Formula	Space group	Case	Theory	Remark	Result
dysprosium tantalate (DyTaO4)	P2/c	(010)-oriented surface	r²SCAN	4f levels left out	VBM depth below vacuum 7.88 eV
Zn4Si2O7(OH)2·H2O	Imm2	-	r²SCAN	-	calculated band gap E_g 3.83 eV
Dy2O3	P-3m1	C on O's site, site 1a at 0 0 0	r²SCAN with HSE06 band edges	further charges may be stable; 4f levels left out	E(2-/-) - E_VBM 3.60 eV; E_CBM - E(2-/-) 2.15 eV
TaVSi2Sb2	P4mm	-	HSE	-	min. optical phonon freq. at Γ (imag. as negative) 116.4 cm^-1